DFT results

[DFT (r2SCAN)] orthorhombic Co1 Pd1 in Cmcm: unit cell volume = 105.0 Å³, number of formula units Z = 4, volume per atom = 13.12 Å³
[DFT-LDA] hexagonal Ga1 In1 S1 Se1 in P-6m2: unit cell volume (8 atoms) = 193.5 Å³
[DFT (r2SCAN)] monoclinic Cd3 O2 S1 in Cc: unit cell volume (Z = 4) = 451.0 Å³
[PET-OMat-S (machine-learned potential)] tetragonal Ir3 Mo1 Pt4 in I4/mmm: unit cell volume = 242.3 Å³, number of atoms in the cell = 16
[DFT (PBEsol)] tetragonal Cd1 Hg2 S4 Zn1 in I-42m: unit cell volume (16 atoms) = 375.6 Å³
[DFT (r2SCAN)] orthorhombic Al1 F5 Hg1 in Immm: unit cell volume = 192.2 Å³, number of formula units Z = 2
[PET-MAD-S 1.6 (machine-learned potential)] orthorhombic In3 Ir2 Rh1 Ti2 Zr1 in Amm2: unit cell volume = 315.8 Å³, number of atoms in the cell = 18, volume per atom = 17.55 Å³
[DFT (r2SCAN)] rhombohedral La1 Se1 Sn1 Y1 in R3m: unit cell volume (hexagonal axes) = 358.6 Å³, number of formula units Z = 3
[PET-OMat-S (machine-learned potential)] C15 CaRh2: unit cell volume = 432.1 Å³, number of formula units Z = 8
[r²SCAN+rVV10] Si3As2S3 in Cmc21: unit cell volume (Z = 4) = 692.5 Å³
[DFT-LDA] hexagonal Al1 B1 Cr2 in P63/mmc: unit cell volume (8 atoms) = 86.45 Å³
[r²SCAN+rVV10] rhombohedral I6 K1 Na2 Np1 in R3: unit cell volume (hexagonal axes) = 1241 Å³, number of formula units Z = 3
[r²SCAN+U] trigonal O8 P2 Pu1 Rb2 in P-3: unit cell volume (Z = 1) = 238.9 Å³
[DFT (PBEsol)] cubic Au1 Mg1 Pd1 Y1 in F-43m: unit cell volume (Z = 4) = 307.9 Å³
[MACE-MPA-0 (machine-learned potential)] orthorhombic Ag1 Bi2 In2 Ni1 in F222: unit cell volume (24 atoms) = 560.3 Å³, volume per atom = 23.35 Å³
[DFT-LDA] orthorhombic Ge1 Si1 in I212121: unit cell volume (16 atoms) = 329.7 Å³
[DFT (r2SCAN)] rhombohedral N2 Sr1 Ta1 in R-3m: unit cell volume (hexagonal axes) = 158.0 Å³, number of atoms in the cell = 12
[r²SCAN+rVV10] orthorhombic La1 Sb2 in Cmce: unit cell volume (Z = 8) = 736.1 Å³, volume per atom = 30.67 Å³
[r²SCAN+D3(BJ)] monoclinic C14H4Se12 in P21: unit cell volume (Z = 2) = 1073 Å³, volume per atom = 17.88 Å³
[DFT (PBEsol)] Y2IrSi in Amm2: unit cell volume (Z = 2) = 170.3 Å³, volume per atom = 21.29 Å³
[DFT (r2SCAN)] tetragonal Pt5 Si2 in I4/mmm: unit cell volume (56 atoms) = 863.5 Å³
[PET-OMat-S (machine-learned potential)] β1-NiZn in P4/mmm: unit cell volume = 24.03 Å³, number of atoms in the cell = 2
[DFT (r2SCAN)] CsCl-type ScMg: unit cell volume = 46.58 Å³, number of formula units Z = 1
[DFT (PBE)] L12 Zr3Al: unit cell volume (Z = 1) = 84.10 Å³, volume per atom = 21.02 Å³
[DFT (r2SCAN)] Ge3Si4C5 in P3m1: unit cell volume = 151.8 Å³, number of atoms in the cell = 12
[DFT (PBE)] tetragonal Hf2 O6 Zr1 in P42/mnm: unit cell volume (18 atoms) = 232.6 Å³
[LAK] gamma-Ag2WO4 in Fd-3m: unit cell volume (Z = 8) = 851.8 Å³, volume per atom = 15.21 Å³
[DFT (r2SCAN)] Ni3Rh3Ir2 in C2/m: unit cell volume (16 atoms) = 205.4 Å³
[DFT-LDA] cubic Cd1 In4 Mg1 Se8 in F-43m: unit cell volume = 1440 Å³, number of formula units Z = 4
[DFT (r2SCAN)] SrPb2Se3 in Immm: unit cell volume = 360.6 Å³, number of atoms in the cell = 12
[DFT (r2SCAN)] Mg2Pb5S5Se2 in Cm: unit cell volume (28 atoms) = 697.2 Å³, volume per atom = 24.90 Å³
[DFT (PBEsol)] tetragonal Ag1 Al2 Ti1 in P4/mmm: unit cell volume = 63.37 Å³, number of formula units Z = 1